Computed values

Formula, Symmetry, System, Theory, Result
Y3CmV4O16, C222, -, HSE06 hybrid DFT, calculated band gap with spin-orbit coupling 3.48 eV
ZnSnSbP, I-42d, random alloy, HSE06 hybrid DFT, calculated band gap with spin-orbit coupling 0.59 eV; calculated gap bowing 1.78 eV
In0.5La1.5O3, Ia-3, random alloy, HSE06 hybrid DFT, calculated band gap with spin-orbit coupling 4.07 eV
Rb4NpSe5, I4, -, r²SCAN+rVV10, calculated band gap with spin-orbit coupling 0.00 eV
BiInSe2, R-3m, -, r²SCAN+rVV10, calculated band gap with spin-orbit coupling 0.09 eV